Calculated properties

r²SCAN+rVV10 gives CuLaO₂Br (space group Cmcm) a magnetic moment per formula unit of 0.00 μB.